DFT results

MgGaMoO4 in Imma, for T = 300 K by r2SCAN+U -> κ_L 31 W m⁻¹ K⁻¹, κ_lat without phonon-isotope scattering 32 W m⁻¹ K⁻¹, phonon thermal conductivity for a grain size of 100 nm 13 W m⁻¹ K⁻¹, lattice heat diffusivity 11 mm²/s, isochoric volumetric heat capacity 2.80 MJ/(m³ K), anharmonic phonon linewidth as a percentage of phonon frequency (weighted by heat capacity) 0.73
ordered ZnSe0.75S0.25 in P-43m, for T = 300 K by r2SCAN -> κ_L 17 W m⁻¹ K⁻¹, κ_lat without phonon-isotope scattering 18 W m⁻¹ K⁻¹, phonon thermal conductivity for a grain size of 100 nm 6.5 W m⁻¹ K⁻¹, lattice heat diffusivity 9.6 mm²/s, isochoric volumetric heat capacity 1.77 MJ/(m³ K), anharmonic phonon linewidth as a percentage of phonon frequency (weighted by heat capacity) 1.3
barium cobalt vanadate (BaCo2V2O8) in I41/acd, for T = 600 K by r2SCAN+U -> κ_L 1.7 W m⁻¹ K⁻¹, κ_lat without phonon-isotope scattering 1.7 W m⁻¹ K⁻¹, phonon thermal conductivity for a grain size of 100 nm 1.5 W m⁻¹ K⁻¹, lattice heat diffusivity 0.56 mm²/s, isochoric volumetric heat capacity 3.03 MJ/(m³ K), anharmonic phonon linewidth as a percentage of phonon frequency (weighted by heat capacity) 4.8
SrNiSi2O6 in C2/c, for T = 600 K by r2SCAN+U -> κ_L 3.4 W m⁻¹ K⁻¹, κ_lat without phonon-isotope scattering 3.4 W m⁻¹ K⁻¹, phonon thermal conductivity for a grain size of 100 nm 2.8 W m⁻¹ K⁻¹, lattice heat diffusivity 1.1 mm²/s, isochoric volumetric heat capacity 3.19 MJ/(m³ K), anharmonic phonon linewidth as a percentage of phonon frequency (weighted by heat capacity) 3.0
La4Si2O7S3 in I41/amd, for T = 600 K by r2SCAN -> κ_L 1.1 W m⁻¹ K⁻¹, κ_lat without phonon-isotope scattering 1.1 W m⁻¹ K⁻¹, phonon thermal conductivity for a grain size of 100 nm 1.0 W m⁻¹ K⁻¹, lattice heat diffusivity 0.48 mm²/s, isochoric volumetric heat capacity 2.29 MJ/(m³ K), anharmonic phonon linewidth as a percentage of phonon frequency (weighted by heat capacity) 4.9
Cs3W2Cl9 in P63/mmc, at 300 K by r2SCAN+U+rVV10 -> κ_lat (a axis) 0.60 W m⁻¹ K⁻¹, lattice thermal conductivity along [010] 0.60 W m⁻¹ K⁻¹, c-axis lattice thermal conductivity 0.55 W m⁻¹ K⁻¹
MnRhTiS4 in Cm, for T = 300 K by r2SCAN (remark: metallic, and in good metals electrons carry most of the heat; the lattice part leaves out scattering by electrons, so may be too high) -> κ_lat (a axis) 1.7 W m⁻¹ K⁻¹, lattice thermal conductivity along [010] 2.8 W m⁻¹ K⁻¹, c-axis lattice thermal conductivity 2.1 W m⁻¹ K⁻¹
indium monosulfide (InS) in P63/mmc, for T = 600 K by r2SCAN+rVV10 -> κ_L 4.3 W m⁻¹ K⁻¹, κ_lat without phonon-isotope scattering 4.3 W m⁻¹ K⁻¹, phonon thermal conductivity for a grain size of 100 nm 2.9 W m⁻¹ K⁻¹, lattice heat diffusivity 2.8 mm²/s, isochoric volumetric heat capacity 1.54 MJ/(m³ K), anharmonic phonon linewidth as a percentage of phonon frequency (weighted by heat capacity) 1.9